vdW-DF-cx gives Cd2Zn2Se3Te [C2] (+1% biaxial strain in the (001) plane, other dimensions held) a calculated band gap of 0.7 eV.
DFT-r2SCAN predicts that Mg3Ni5Pt [R-3m] has a calculated band gap of 0.0 eV.
DFT-r2SCAN predicts that Sr3C4Te [Immm] has a calculated band gap of 1.2 eV.
DFT-HSE06 gives Y(CO3)F [P-62m] a calculated band gap of 6.6 eV.
GFN1-xTB (tight binding) predicts that GeSi5 [P3m1] has a calculated band gap of 0.4 eV.
DFT-HSE06 gives LaRhSe3 [Pnma] a calculated band gap of 0.7 eV.
DFT-HSE06 predicts that HfPoS [P3m1] has a calculated band gap of 0.0 eV.
DFT-r2SCAN gives Mg5ZnO6 [C2/m] a calculated band gap of 4.5 eV.
DFT-HSE06 gives SnTaS3 [Pnma] a calculated band gap of 0.0 eV.
r2SCAN+rVV10 predicts that alpha-KrF2 [I4/mmm] has a calculated band gap of 3.4 eV.
DFT-HSE06 predicts that Fe2Co5AlB2 [P4/mbm] has a calculated band gap of 0.0 eV.
SG4 predicts that Ag2ZnSnS3Te [Cm] (+1.5% [100]/[010] shear strain) has a calculated band gap of 0.0 eV.
DFT-r2SCAN predicts that Mn2IrRh2PtAl2 [P-4m2] (P-4m2 chemical order, 67% hetero-pairs) has a calculated band gap of 0.0 eV.
DFT-PBEsol predicts that AlInAsBi [Pmm2] has a calculated band gap of 0.0 eV.
TM predicts that WF3 [C2/m] has a calculated band gap of 0.5 eV.
DFT-HSE06 gives wurtzite MgTe [P6_3mc] (+1.8% [1-100]/[11-20] shear strain) a calculated band gap of 3.3 eV. When unstrained MgTe (β, wurtzite, P63mc) is measured, the band gap is 3.49 eV (direct).